Simulation summary

At the DFT-r2SCAN level, zinc tetraborate (ZnB4O7) [Cmcm] shows an ε_inf of 3.13, an ionic dielectric constant ε_ion of 4.80, an index of refraction (n) of 1.77, a linear birefringence of 0.028, a below-gap reflectance of 0.077 and an optical polarizability of 8.98 Å³ per formula unit.
At the DFT-HSE06 level, AgAl5S8 [F-43m] shows an ε_inf of 5.80, an index of refraction (n) of 2.41, a linear birefringence of 0.000, a below-gap reflectance of 0.171 and an optical polarizability of 38.1 Å³ per formula unit.
According to r2SCAN and r2SCAN+rVV10, hafnium molybdate (HfMo2O8) [P-31c] (remark: has imaginary modes) has an ε_inf of 3.81, an ionic dielectric constant ε_ion of 7.48, an index of refraction (n) of 1.95, a linear birefringence of 0.122, a below-gap reflectance of 0.104 and an optical polarizability of 19.3 Å³ per formula unit.
At the DFT-HSE06 level, ADP (NH6PO4) [I-42d] shows an ε_inf of 2.27, an index of refraction (n) of 1.51, a linear birefringence of 0.071, a below-gap reflectance of 0.041 and an optical polarizability of 7.37 Å³ per formula unit. When it is measured, the refractive index is 1.48 (at 546 nm) and the size of the birefringence is 0.045 (single crystal).
At the HSEsol level, ordered Mg0.5Cd0.5Te0.25Se0.75 [C2] shows an ε_inf of 5.37, a wavenumber of the lowest optical phonon at the Γ point of 51 1/cm and a highest optical phonon frequency for q → 0 including the nonanalytic term of 312 1/cm.
According to DFT-HSE06, Fe2O(SO4)2 [C2/m] has an ε_inf of 3.37, an index of refraction (n) of 1.84, a linear birefringence of 0.054, a below-gap reflectance of 0.087 and an optical polarizability of 16.4 Å³ per formula unit.
According to DFT-HSE06, K2P2S6 [Immm] has an ε_inf of 3.86, an index of refraction (n) of 1.97, a linear birefringence of 0.224, a below-gap reflectance of 0.106 and an optical polarizability of 29.3 Å³ per formula unit.
At the r2SCAN+U and HSE06 level, RbFeCr2O8 [Pnma] shows an ε_inf of 3.82, an ionic dielectric constant ε_ion of 7.11, an index of refraction (n) of 1.95, a linear birefringence of 0.136, a below-gap reflectance of 0.104 and an optical polarizability of 20.3 Å³ per formula unit.
At the DFT-r2SCAN level, Rb2O2H2SeCl4 [Cmc21] shows an ε_inf of 3.00, an ionic dielectric constant ε_ion of 7.06, an index of refraction (n) of 1.73, a linear birefringence of 0.224, a below-gap reflectance of 0.072 and an optical polarizability of 23.0 Å³ per formula unit.
At the DFT-HSE06 level, Ca3Fe2W2O12 [Pm] shows an ε_inf of 4.91, an index of refraction (n) of 2.22, a linear birefringence of 0.008, a below-gap reflectance of 0.143 and an optical polarizability of 30.7 Å³ per formula unit.
At the DFT-HSE06 level, ZnWN2 [P6_3mc] shows an ε_inf of 11.0, an index of refraction (n) of 3.31, a linear birefringence of 0.542, a below-gap reflectance of 0.287 and an optical polarizability of 7.74 Å³ per formula unit.
According to DFT-HSE06, NiCoV4O12 [P1] has an ε_inf of 4.09, an index of refraction (n) of 2.02, a linear birefringence of 0.082, a below-gap reflectance of 0.115 and an optical polarizability of 28.9 Å³ per formula unit.
At the r2SCAN and r2SCAN+rVV10 level, CsSmZnTe3 [Cmcm] shows an ε_inf of 6.15, an ionic dielectric constant ε_ion of 5.75, an index of refraction (n) of 2.48, a linear birefringence of 0.428, a below-gap reflectance of 0.181 and an optical polarizability of 32.9 Å³ per formula unit.
According to r2SCAN+rVV10 and HSE06, NaMnBi [P4/nmm] has an ε_inf of 10.1, an ionic dielectric constant ε_ion of 3.64, an index of refraction (n) of 3.19, a linear birefringence of 0.411, a below-gap reflectance of 0.273 and an optical polarizability of 13.9 Å³ per formula unit.
At the DFT-r2SCAN level, Sc4Ti3O12 [P-1] shows an ε_inf of 5.32, an ionic dielectric constant ε_ion of 25.2, an index of refraction (n) of 2.31, a linear birefringence of 0.077, a below-gap reflectance of 0.156 and an optical polarizability of 28.7 Å³ per formula unit.
At the DFT-r2SCAN level, Y6ZnGe2S14 [P3] shows an ε_inf of 6.79, an ionic dielectric constant ε_ion of 9.95, an index of refraction (n) of 2.61, a linear birefringence of 0.042, a below-gap reflectance of 0.198 and an optical polarizability of 76.5 Å³ per formula unit.
According to DFT-HSE06, Sr4SeS3 [C2/m] has an ε_inf of 4.33, an index of refraction (n) of 2.08, a linear birefringence of 0.001, a below-gap reflectance of 0.123 and an optical polarizability of 28.1 Å³ per formula unit.